{"compound": "ReCoB", "space_group": "Pnma, orthorhombic", "method": "r2SCAN", "energy of formation [eV/atom]": -0.22}
{"compound": "PtZn", "space_group": "Pmmn, orthorhombic", "method": "r2SCAN+SOC", "density of states within about 0.4 eV of the Fermi level [states/eV per atom]": 0.320}
{"compound": "Na3LiNiTeO6", "space_group": "C2, monoclinic", "method": "r2SCAN+U", "sizes of spin moments (with spin-orbit coupling, Ni) [μB]": 1.70}
{"compound": "TiWMoIr", "space_group": "F-43m, cubic", "method": "r2SCAN", "density of states within about 0.2 eV of the Fermi level [states/eV per atom]": 0.683, "mean Fermi velocity [10⁵ m/s]": 3.763, "Drude plasma energy (mean over directions) [eV]": 4.251, "resistivity times mean free path, ρλ (mean over directions) [10⁻¹⁶ Ω m²]": 11.50}
{"compound": "ThCuIn", "space_group": "F-43m, cubic", "method": "PBEsol", "theoretical band gap [eV]": 0.00}
{"compound": "OsBrCl4", "space_group": "P-1, triclinic", "method": "r2SCAN+rVV10", "mean Bader charge (Os) [e]": 1.57, "mean Bader charge (Br) [e]": -0.13, "mean Bader charge (Cl) [e]": -0.36}
{"compound": "anatase-type tin dioxide", "method": "TPSS", "remark": "doubtful: it includes the strain energy of another functional's geometry", "energy of formation [eV/atom]": -1.65, "measured": "SnO2 (tetragonal, P42/mnm): formation enthalpy -580.7 kJ/mol (298 K)"}
{"compound": "Ba4Hf3O10", "space_group": "I4/mmm, tetragonal", "method": "r2SCAN", "mean Bader basin volume (Ba) [Å³]": 23.1, "mean Bader basin volume (Hf) [Å³]": 9.8, "mean Bader basin volume (O) [Å³]": 14.1}